First-principles data

Within DFT-PBEsol, Sc$_4$As$_2$PS (Imma, no. 74) is found to have a unit cell volume (32 atoms) of 598.1 Å³. Ti$_4$WIn$_3$ (P4/mmm, no. 123) was studied in DFT-PBEsol, where its unit cell volume equals 143.0 Å³ and its number of atoms in the cell equals 8. Within BEEF-vdW, HgSc2Zr (P4/mmm) is found to have a unit cell volume (Z = 1) of 91.92 Å³. Pt$_2$PdGe (C2/m, no. 12) was studied in DFT-PBEsol, where its unit cell volume equals 238.1 Å³, its number of formula units Z equals 4 and its volume per atom equals 14.88 Å³. Within DFT (r2SCAN), Cs$_2$SrTi$_2$O$_6$ (I4/mmm, no. 139) is found to have a unit cell volume of 368.1 Å³, a number of atoms in the cell of 22 and a volume per atom of 16.73 Å³. Co$_3$NiTi$_4$ (Im$\bar{3}$m, no. 229) was studied in PET-OMat-S (machine-learned potential), where its unit cell volume (16 atoms) equals 212.6 Å³. ScGaAl$_2$N$_4$ (P3m1, no. 156) was studied in DFT (LDA), where its unit cell volume equals 91.39 Å³, its number of formula units Z equals 1 and its volume per atom equals 11.42 Å³. K2Bi2O5 (P1) was studied in MACE-MPA-0 (machine-learned potential), where its unit cell volume (9 atoms) equals 189.5 Å³.